[r2SCAN+rVV10] Mn2RhPd (I4/mmm): atomic volume = 14.1 Å³/atom